Calculated properties

With MACE-MPA-0 (machine-learned potential), we obtain for ThSiO₄ (No. 141) a cell volume (Z = 4) of 330.6 Å³.
Calculations on YRhTe (No. 216) with LDA yield a unit cell volume of 260.4 Å³ and a number of atoms in the cell of 12.
With r2SCAN+rVV10, we obtain for CrSiSe3 (R-3) a cell volume (hexagonal axes) of 660.3 Å³ and a number of formula units Z of 6.
With PBE, we obtain for CaIn2Si2O8 (P-3c1) a cell volume (Z = 2) of 397.2 Å³ and a volume per atom of 15.28 Å³.
With r²SCAN, we obtain for B₄N₃Sb (No. 38) a unit cell volume of 176.2 Å³ and a number of formula units Z of 2.
With MACE-MPA-0 (machine-learned potential), we obtain for PtGeSSe (No. 99) a unit cell volume of 77.38 Å³, a number of formula units Z of 1 and a volume per atom of 19.35 Å³.
With HSE06, we obtain for HfTa₂N (No. 129) a cell volume (8 atoms) of 121.1 Å³.
Calculations on SbNO (No. 9) with HSE06 yield a cell volume (Z = 4) of 250.0 Å³.
Calculations on Cu₂SnSiF₁₂ (No. 2) with SevenNet-0 (machine-learned potential) yield a unit cell volume (16 atoms) of 208.7 Å³ and a volume per atom of 13.05 Å³.
With r²SCAN, we obtain for CaYAgZn (No. 99) a conventional cell volume (4 atoms) of 95.88 Å³.
Calculations on CaF2-type CoSi₂ with optB88-vdW yield a unit-cell volume (Z = 4) of 155.1 Å³.
Calculations on Fe6Ge5 (C2/m) with r²SCAN yield a unit cell volume of 579.5 Å³, a number of atoms in the cell of 44 and a volume per atom of 13.17 Å³.
With PBEsol, we obtain for PbCdSn₂Te₃Se (No. 47) a unit cell volume (8 atoms) of 235.8 Å³.
Calculations on CdAs₂ (No. 98) with PET-OMAD-S (machine-learned potential) yield a conventional cell volume (12 atoms) of 297.3 Å³.
With rVV10, we obtain for ScSb₅Se₃Te₆ (No. 8) a unit cell volume (30 atoms) of 952.8 Å³ and a volume per atom of 31.76 Å³.
With r²SCAN, we obtain for BaSnNbN₃ (No. 19) a unit cell volume of 458.6 Å³ and a number of formula units Z of 4.
Calculations on zincblende MgSe with PBEsol yield a cell volume V (Z = 4) of 209.2 Å³.
With r2SCAN+rVV10, we obtain for CuCd2GaTe4 (I-42m) a unit cell volume (Z = 2) of 489.4 Å³.
Calculations on HfSe₂ (No. 137) with PET-OMAD-S (machine-learned potential) yield a volume of the conventional unit cell of 138.6 Å³, a number of atoms in the cell of 6 and a volume per atom of 23.09 Å³.
Calculations on AgInCl₄ (No. 82) with LDA yield a conventional cell volume (Z = 2) of 309.1 Å³.
With LDA, we obtain for ordered In₀.₅Al₀.₅Bi (No. 115) a conventional cell volume (4 atoms) of 136.4 Å³.
With r²SCAN, we obtain for Hf₂V₅Ni₃ (No. 164) a conventional cell volume (Z = 1) of 144.0 Å³ and a volume per atom of 14.40 Å³.
With MS2, we obtain for MnPtGa₂ (No. 123) (remark: not the ground state) a volume of the conventional unit cell (Z = 1) of 55.44 Å³.
With r²SCAN, we obtain for RbCr₅Te₄Se₄ (No. 12) a unit-cell volume (Z = 2) of 707.3 Å³.